Calculated properties

Compound, Space group, Method, Result
lonsdaleite Si, -, PBE, volume of the unit cell 81.70 Å³; number of atoms in the cell 4
zinc-blende AlAs, F-43m, optB88-vdW, volume of the unit cell 186.4 Å³; number of atoms in the cell 8
orthorhombic Nb₃Mo₃NiAl intermetallic, Pmm2, vdW-DF-C09, volume of the unit cell (Z = 1) 124.3 Å³
cubic Ti₃AlB (titanium aluminum boride), Pm3̄m, PBEsol, volume of the unit cell (Z = 1) 75.74 Å³
orthorhombic Ge₂Si₃, Imm2, PET-OMAD-S (machine-learned potential), volume of the unit cell 419.5 Å³; number of formula units Z 4
cubic NiGaAl intermetallic, F4̄3m, HSE06, volume of the unit cell 178.7 Å³; number of formula units Z 4
tetragonal Th₅Si₄ (thorium silicide), P4₁2₁2, r2SCAN, volume of the unit cell (Z = 4) 931.3 Å³; volume per atom 25.87 Å³
hexagonal B₂Hf, -, PET-OMAD-S (machine-learned potential), volume of the unit cell 29.27 Å³; number of formula units Z 1
monoclinic AlGaIn₂N₈Sc₄, Cm, PET-MAD-S 1.6+D3(BJ) (machine-learned potential), volume of the unit cell (32 atoms) 347.1 Å³
orthorhombic Hf₂Ti₃N₅ (hafnium titanium nitride), Immm, PBEsol, volume of the unit cell 204.0 Å³; number of formula units Z 2; volume per atom 10.20 Å³
tetragonal Fe₂Co₃ intermetallic, I4/mmm, EAM (force field), volume of the unit cell 113.0 Å³; number of atoms in the cell 10
tetragonal LiTm₃In₄ intermetallic, P4/mmm, r2SCAN, volume of the unit cell 188.5 Å³; number of formula units Z 1
NaGaGe, P4/nmm, r²SCAN+rVV10, volume of the unit cell 126.6 Å³; number of atoms in the cell 6; volume per atom 21.10 Å³
tetragonal SrLaNb₂O₆ (strontium lanthanum niobium oxide), I4̄2m, r²SCAN+rVV10, volume of the unit cell (20 atoms) 261.0 Å³
V4TiC4, I4/m, PBEsol, volume of the unit cell (Z = 2) 178.1 Å³
orthorhombic Ge₂SiSn, Pca2₁, r2SCAN, volume of the unit cell 787.8 Å³; number of formula units Z 8